* Hf2ZrS4Se2 [#156]: HSE06+D3(BJ) unit cell volume (Z = 1) 198.8 Å³, volume per atom 22.09 Å³
* AlGeS [#166]: LDA conventional cell volume (hexagonal axes) 388.4 Å³, number of formula units Z 6
* K2CrO4 (dipotassium chromate) [#62]: PBE unit cell volume 493.9 Å³, number of formula units Z 4
* La8N2P4BiSb [#38]: PBEsol cell volume 888.2 Å³, number of atoms in the cell 32
* PtPd2Zn6 [#12]: r2SCAN cell volume (18 atoms) 252.2 Å³, volume per atom 14.01 Å³
* stannite Cu2ZnGeS4 [I-42m]: vdW-DF-C09 conventional cell volume (16 atoms) 299.0 Å³
* HfGe [#225]: TPSS conventional cell volume 155.6 Å³, number of atoms in the cell 8
* CaBi2O4 [#12]: MACE-MPA-0+D3(BJ) (machine-learned potential) conventional cell volume 241.7 Å³, number of formula units Z 2
* Tl4InBr5 [#87]: r2SCAN conventional cell volume (20 atoms) 743.4 Å³, volume per atom 37.17 Å³
* Zr2TiCo3Cu6 [#69]: r2SCAN cell volume V (Z = 4) 621.4 Å³
* graphite (carbon) [#194]: r²SCAN+rVV10 unit-cell volume 34.84 Å³, number of atoms in the cell 4
* ScNbRuIn [#99]: SCAN volume of the unit cell 73.72 Å³, number of atoms in the cell 4
* Pd2Ge [#194]: MACE-MPA-0 (machine-learned potential) conventional cell volume (Z = 2) 92.26 Å³
* Cr9FeB6 [#87]: r2SCAN unit-cell volume 291.5 Å³, number of atoms in the cell 32
* SrPbO3 (strontium metaplumbate) [#12]: vdW-DF volume of the conventional unit cell (20 atoms) 363.2 Å³, volume per atom 18.16 Å³
* Mn4Co8GaSi3 [#166]: r2SCAN unit-cell volume (hexagonal axes, 48 atoms) 528.0 Å³, volume per atom 11.00 Å³